We ran SevenNet-0 (machine-learned potential) on Rh5Fe (P4/mmm) and found that its mean atomic volume is 13.9 A^3/atom.

When La3Bi9O16(NO3)4 (Pmm2) is calculated with the study of doping limits (r2SCAN+rVV10, against HSE06's band edges), the n-type Fermi-level limit below E_C is 1.38 eV.

When Tl2CaCoF6 (R-3m) is calculated with r2SCAN+U, the effective density of states at the valence band edge at 300 K is 3.3e+21 cm⁻³, the separation of the two highest valence bands in the VBM spin channel is 0.00 eV and the energy distance to the opposite-spin VBM is 0.91 eV.

When the point defect Vac_In in ScInSe2 (R3m) is calculated with HSE06, the (−/0) defect level above the top of the valence band is 0.00 eV and the (−/0) defect level below the bottom of the conduction band is 0.40 eV.

When Li9BiSb2 (Immm) ((001) biaxial strain, ε_∥ = +1.5%, ε_⊥ = 0) is calculated with HSE06 (remark: doubtful: the step to a band edge, which was taken from another method's bands, may not hold here), the computed E_g is 1.00 eV.

We ran r2SCAN+rVV10 on K3CrPu3S8 (R-3m) and found that its magnetic moment is 1.13 μB per atom.

When electron carriers in Sr2CaAs2 (Ibam) is calculated with HSE06 + SOC, the max. power factor/τ (T = 300 K) is 5.4 ×10¹⁰ W/(m K² s), the max. power factor/τ (T = 600 K) is 17 ×10¹⁰ W/(m K² s) and the max. power factor/τ (T = 900 K) is 29 ×10¹⁰ W/(m K² s).

When Sc2Ni3Al5 (Cmc2_1) is calculated with r2SCAN, the 3d orbital population per Sc atom (occupied states) is 1.9, the occupied Sc 3d band centre relative to E_F is -2.01 eV, the 3d orbital population per Ni atom (occupied states) is 8.9, the occupied Ni 3d band centre relative to E_F is -2.19 eV, the 3p orbital population per Al atom (occupied states) is 2.4 and the occupied Al 3p band centre relative to E_F is -3.28 eV.